Calculated properties

r²SCAN+rVV10 run on BaLaAgCl6 (barium lanthanum silver chloride) (P3, #143) finished: mass per unit volume = 4.33 g cm⁻³, E_hull (compound itself excluded from the hull) = 11 meV/atom, cohesive energy of the solid = 4.37 eV per atom
DFT-r2SCAN run on Tl3TcO5 (thallium technetium oxide) (P63mc, #186) finished: mass per unit volume = 7.14 g cm⁻³, E_hull (compound itself excluded from the hull) = 54 meV/atom, cohesive energy of the solid = 4.11 eV per atom
r²SCAN+rVV10 run on K3PdH3 (potassium palladium hydride) (P4/mmm, #123) finished: mass per unit volume = 2.59 g cm⁻³, E_hull (compound itself excluded from the hull) = 3 meV/atom, cohesive energy of the solid = 2.33 eV per atom
DFT-r2SCAN run on EuMgAsF (P4/nmm) finished: mass per unit volume = 5.55 g cm⁻³, E_hull (compound itself excluded from the hull) = 22 meV/atom, cohesive energy of the solid = 4.14 eV per atom, electronic density of states at the Fermi level N(EF) = 0.05 per eV per atom
DFT-r2SCAN run on BaEu2HfO6 (C2/m) finished: mass per unit volume = 6.22 g cm⁻³, E_hull (compound itself excluded from the hull) = 196 meV/atom, cohesive energy of the solid = 6.18 eV per atom
DFT-r2SCAN run on YTiTaO6 (yttrium titanium tantalum oxide) (P312, #149) finished: mass per unit volume = 6.14 g cm⁻³, E_hull (compound itself excluded from the hull) = 32 meV/atom, cohesive energy of the solid = 7.19 eV per atom
r²SCAN+U run on Ba6Cr5SiO16 (Imm2, #44) finished: mass per unit volume = 5.42 g cm⁻³, E_hull (compound itself excluded from the hull) = 56 meV/atom
r²SCAN+U run on KNiO2 (potassium nickel oxide) (Ima2, #46) finished: mass per unit volume = 3.55 g cm⁻³
DFT-r2SCAN run on GdNi2P2 (I4/mmm) finished: mass per unit volume = 7.91 g cm⁻³, E_hull (compound itself excluded from the hull) = -19 meV/atom, cohesive energy of the solid = 5.09 eV per atom, electronic density of states at the Fermi level N(EF) = 0.31 per eV per atom
DFT-PBEsol run on In5GaAl2As8 (Pm) finished: mass per unit volume = 5.167 g cm⁻³, average nearest-neighbor distance = 2.524 Å, a-axis lattice constant = 7.243 Å, unit-cell parameter b = 4.183 Å, cell parameter along the c axis = 13.76 Å, conventional unit cell angle β = 90.09 °
DFT-r2SCAN run on LiV3N4 (lithium vanadium nitride) (Cmmm, #65) finished: mass per unit volume = 5.29 g cm⁻³, cohesive energy of the solid = 5.52 eV per atom, electronic density of states at the Fermi level N(EF) = 0.36 per eV per atom
DFT-r2SCAN run on NaLiN2 (sodium lithium nitride) (P63/mmc, #194) finished: mass per unit volume = 2.17 g cm⁻³, E_hull (compound itself excluded from the hull) = -20 meV/atom, cohesive energy of the solid = 3.33 eV per atom, electronic density of states at the Fermi level N(EF) = 0.26 per eV per atom
DFT-r2SCAN run on NaCaRh4 intermetallic (F-43m, #216) finished: mass per unit volume = 7.67 g cm⁻³, E_hull (compound itself excluded from the hull) = 97 meV/atom, cohesive energy of the solid = 4.28 eV per atom, electronic density of states at the Fermi level N(EF) = 0.82 per eV per atom
DFT-r2SCAN run on LiNiZnAl (F-43m) finished: mass per unit volume = 5.32 g cm⁻³, cohesive energy of the solid = 3.17 eV per atom, electronic density of states at the Fermi level N(EF) = 0.33 per eV per atom
DFT-r2SCAN run on ilmenite cadmium metatitanate finished: mass per unit volume = 5.86 g cm⁻³, E_hull (compound itself excluded from the hull) = -27 meV/atom, cohesive energy of the solid = 5.39 eV per atom; vs measured: density 5.8 g/cm³ (ilmenite)
DFT-r2SCAN run on RbAgF4 (rubidium silver fluoride) (I4/mcm, #140) finished: mass per unit volume = 4.09 g cm⁻³, E_hull (compound itself excluded from the hull) = 9 meV/atom, cohesive energy of the solid = 3.10 eV per atom
DFT-PBE run on CsRbCl2 (cesium rubidium chloride) (R-3m, #166) finished: mass per unit volume = 2.94 g cm⁻³, E_hull (compound itself excluded from the hull) = 3 meV/atom, cohesive energy of the solid = 3.08 eV per atom
DFT-r2SCAN run on GdNi3 intermetallic (R-3m, #166) finished: mass per unit volume = 9.70 g cm⁻³, E_hull (compound itself excluded from the hull) = -6 meV/atom, cohesive energy of the solid = 4.82 eV per atom, electronic density of states at the Fermi level N(EF) = 0.73 per eV per atom
optB86b-vdW run on Nb3WS8 (R3m) finished: mass per unit volume = 5.27 g cm⁻³, E_hull (compound itself excluded from the hull) = 15 meV/atom, electronic density of states at the Fermi level N(EF) = 0.66 per eV per atom
PBE+U run on MgCdMn2O4 (magnesium cadmium manganese oxide) (Cmmm, #65) finished: mass per unit volume = 5.59 g cm⁻³
DFT-r2SCAN run on LaSbS (Imm2) finished: mass per unit volume = 6.06 g cm⁻³, cohesive energy of the solid = 4.96 eV per atom, electronic density of states at the Fermi level N(EF) = 0.037 per eV per atom
r²SCAN+rVV10 run on Sc2Se2S (R-3m) finished: mass per unit volume = 4.06 g cm⁻³, cohesive energy of the solid = 5.36 eV per atom
r²SCAN+rVV10 run on Pb2PtI6 (lead platinum iodide) (P21/c, #14) finished: mass per unit volume = 7.03 g cm⁻³, E_hull (compound itself excluded from the hull) = 36 meV/atom, cohesive energy of the solid = 2.85 eV per atom
DFT-r2SCAN run on Li2AuSn2 (I41/amd) finished: mass per unit volume = 7.18 g cm⁻³, E_hull (compound itself excluded from the hull) = -32 meV/atom, cohesive energy of the solid = 3.09 eV per atom, electronic density of states at the Fermi level N(EF) = 0.27 per eV per atom